{"formula": "CaAgSn3", "sg": "Cmmm", "xc": "r²SCAN", "mean atomic volume [Å^3/atom]": 27.2}
{"formula": "TiAu", "sg": "P4/mmm", "xc": "r²SCAN", "d ln μ/d ln V of the magnetic moment μ": 0.90, "bulk modulus of elasticity [GPa]": 148}
{"formula": "ordered Mg0.5Zn0.5Se", "sg": "Cm", "case": "selenium-site vacancy, Wyck. 2a, frac. coords. 0.93 0 0.32, most defect-favoring growth limit", "xc": "r²SCAN+rVV10 with HSE06 band edges", "energy of formation for net charge +2 with the electron chemical potential at the VBM [eV]": -0.78, "energy of formation for net charge +1 with the electron chemical potential at the VBM [eV]": 1.20, "energy of formation for net charge 0 with the electron chemical potential at the VBM [eV]": 2.47, "energy of formation for net charge -1 with the electron chemical potential at the VBM [eV]": 5.19, "energy of formation for net charge -2 with the electron chemical potential at the VBM [eV]": 7.96}
{"formula": "BiInBr4", "sg": "C2/c", "xc": "r²SCAN+rVV10", "Br 4p electron count per atom (filled states)": 5.3, "centre of gravity of the occupied Br 4p states with respect to the top of the valence band [eV]": -2.42}